Computed values

With DFT (PBEsol), we obtain for PbLu [Cmcm, No. 63] a magnetic moment per formula unit of 0.00 μB.
With r2SCAN+U, we obtain for TiAlFeO5 [Cmc2_1, No. 36] a magnetic moment per formula unit of 0.00 μB.
With r2SCANh, we obtain for barium tantalum oxynitride [Pmc2_1, No. 26] a magnetic moment per formula unit of 0.00 μB.
With r2SCAN meta-GGA, we obtain for antifluorite distrontium silicide a magnetic moment per formula unit of 0.00 μB.
With r2SCAN+rVV10, we obtain for thallium(I) arsenate [P6_3, No. 173] a magnetic moment per formula unit of 0.00 μB.
With r2SCAN meta-GGA, we obtain for MgMn3Te6 [P-31c] a magnetic moment per formula unit of 11.04 μB.
With DFT (PBEsol), we obtain for InFeF6 [R-3m, No. 166] (remark: not the ground state) a magnetic moment per formula unit of 4.96 μB.
Calculations on Mn3O5F [P-1, No. 2] with r2SCAN+U yield a magnetic moment per formula unit of 10.00 μB.
Calculations on RhSrTeO6 [P312, No. 149] with r2SCAN meta-GGA (remark: the magnetic order is undecided) yield a magnetic moment per formula unit of 1.00 μB.
Calculations on MnCaSe2 [R-3m, No. 166] with r2SCAN meta-GGA yield a magnetic moment per formula unit of 0.00 μB.
Calculations on Co2IrNiTi8 [I4/mmm, No. 139] with SOGGA yield a magnetic moment per formula unit of 0.49 μB.
With r2SCAN meta-GGA, we obtain for MoWO6 [P-1, No. 2] a magnetic moment per formula unit of 0.00 μB.
Calculations on filled skutterudite Ru4PrP12 with r2SCAN+rVV10 (remark: 4f moments left out) yield a magnetic moment per formula unit of 0.00 μB.
Calculations on Fe6ScB6 [Cmmm, No. 65] with r2SCAN meta-GGA yield a magnetic moment per formula unit of 14.83 μB.
With r2SCAN+rVV10, we obtain for In2BaTe2Se2 [F222, No. 22] a magnetic moment per formula unit of 0.00 μB.
With r2SCAN+U, we obtain for Tl2MoF6 [I4/mmm] (remark: the magnetic order is undecided) a magnetic moment per formula unit of 2.00 μB.
Calculations on V3WS8 [P-6m2, No. 187] with HISS (remark: another spin order may be lower) yield a magnetic moment per formula unit of 3.00 μB.
With r2SCAN meta-GGA, we obtain for Ta3Ti2B6 [Amm2, No. 38] a magnetic moment per formula unit of 0.00 μB.
Calculations on NiTcO3 [R-3] with r2SCAN+U (remark: the magnetic order is undecided) yield a magnetic moment per formula unit of 0.00 μB.
Calculations on AlNiFeTi [F-43m, No. 216] with DFT-LDA yield a magnetic moment per formula unit of 0.00 μB.
With r2SCAN meta-GGA, we obtain for Au13Cu2 [P-1, No. 2] a magnetic moment per formula unit of 0.00 μB.
With r2SCAN+rVV10, we obtain for SnIn4Se8 [P-4, No. 81] a magnetic moment per formula unit of 0.00 μB.
With r2SCAN meta-GGA, we obtain for MgB2O4 [C2/c] a magnetic moment per formula unit of 0.00 μB.
With DFT (PBEsol), we obtain for antiperovskite InNi3N a magnetic moment per formula unit of 0.00 μB.